Calculated properties

Task: estimate the r2SCAN+rVV10 result for NaICl4 (sodium tetrachloroiodate) (C2/c, No. 15).
Answer: rate of change of the band gap with pressure -191 meV/GPa, theoretical V(dE_g/dV) 1.91 eV, theoretical hydrostatic deformation potential of the lowest direct gap (dE/d ln V) 1.55 eV and B 10.0 GPa

Q: What does r2SCAN+rVV10 give for C8H24Cl2N4 (P21/c, No. 14)?
A: The rate of change of the band gap with pressure is 286 meV/GPa, the theoretical V(dE_g/dV) is -3.18 eV, the theoretical hydrostatic deformation potential of the lowest direct gap (dE/d ln V) is -3.18 eV and the B is 11.1 GPa.